Computed values

- AlB₃P₄ (space group Cm, No. 8): PET-OMAD-S (machine-learned potential) mean linear thermal expansion coefficient at 300 K 1.911 10⁻⁶/K, mean Grüneisen parameter at 300 K 0.355, heat capacity at constant pressure at 300 K 136.40 J/(mol K), entropy at 298.15 K 112.80 J/(mol K)
- olivine-type Ca₂GeS₄: r2SCAN+rVV10, harmonic, at constant volume harmonic heat capacity at 298 K by r2SCAN 157.5 J/(mol K)
- Rh₂Ta₅ (space group I4/mmm, No. 139): PBEsol+DMFT electronic heat capacity coefficient γ 17.199 mJ/(mol K²)
- TaIrRhIn (space group I-4m2): PBEsol+DMFT electronic heat capacity coefficient γ 3.816 mJ/(mol K²)
- WTa₂ (space group P-3m1, No. 164): r²SCAN energy above hull 19 meV/atom, cohesive energy 8.02 eV/atom, states at Fermi level 0.95 per eV per atom, unenhanced Sommerfeld coefficient 6.75 mJ/(mol K²), density 17.55 g/cm³, formation energy with spin-orbit coupling -0.057 eV/atom
- RhNi₂Te₂ (space group P2₁/m, No. 11): r²SCAN energy above hull 87 meV/atom, cohesive energy 4.06 eV/atom, states at Fermi level 0.47 per eV per atom, unenhanced Sommerfeld coefficient 5.55 mJ/(mol K²), density 8.74 g/cm³, formation energy with spin-orbit coupling -0.194 eV/atom
- PdIrSb₆ (space group C2/m, No. 12): r2SCAN+rVV10 energy above hull 42 meV/atom, cohesive energy 3.89 eV/atom, states at Fermi level 0.41 per eV per atom, unenhanced Sommerfeld coefficient 7.84 mJ/(mol K²), density 8.29 g/cm³, formation energy with spin-orbit coupling -0.277 eV/atom
- CuZrGe₂ (space group P4/nmm, No. 129): r²SCAN specific heat at 300 K 0.324 J/(g K), electrons part of heat capacity 1.2 J/(mol K)
- tetragonal GeP (space group I4mm): r²SCAN energy above hull 102 meV/atom, cohesive energy 3.55 eV/atom, states at Fermi level 0.20 per eV per atom, unenhanced Sommerfeld coefficient 0.94 mJ/(mol K²), density 4.81 g/cm³ [observed: density 4.9 g/cm³ (tetragonal high-pressure phase (distorted NaCl), quenched, X-ray density)]
- Au₃Pd₁₂V (space group P4/mmm, No. 123): r²SCAN energy above hull 12 meV/atom, cohesive energy 4.14 eV/atom, states at Fermi level 1.16 per eV per atom, unenhanced Sommerfeld coefficient 43.7 mJ/(mol K²), density 13.04 g/cm³, formation energy with spin-orbit coupling -0.131 eV/atom
- Al₄CoIr₂ (space group R-3m, No. 166), (0001) slab, 6.6 Å thick: PBEsol+DMFT electronic heat capacity coefficient γ 9.576 mJ/(mol K²)
- Fe₅Si (space group Cmmm, No. 65): r²SCAN energy above hull 35 meV/atom, cohesive energy 4.79 eV/atom, states at Fermi level 0.63 per eV per atom, unenhanced Sommerfeld coefficient 8.94 mJ/(mol K²), density 7.36 g/cm³
- Pd₂MgSr₈ (space group C2/m, No. 12): r²SCAN energy above hull 81 meV/atom, cohesive energy 2.41 eV/atom, states at Fermi level 0.87 per eV per atom, unenhanced Sommerfeld coefficient 22.7 mJ/(mol K²), density 3.52 g/cm³
- HfScSr₂As₄ (space group P2/m, No. 10): r2SCAN+rVV10 energy above hull 56 meV/atom, cohesive energy 4.72 eV/atom, states at Fermi level 0.31 per eV per atom, unenhanced Sommerfeld coefficient 5.84 mJ/(mol K²), density 5.87 g/cm³, formation energy with spin-orbit coupling -1.343 eV/atom
- Ag5PSe6 (space group C2/m): r²SCAN energy above hull 100 meV/atom, cohesive energy 2.79 eV/atom, states at Fermi level 0.44 per eV per atom, unenhanced Sommerfeld coefficient 12.4 mJ/(mol K²), density 7.00 g/cm³
- Cu₅MgS₅Se (space group P3m1, No. 156), -1.5% biaxial strain parallel to (0001): PBEsol+DMFT electronic heat capacity coefficient γ 19.88 mJ/(mol K²)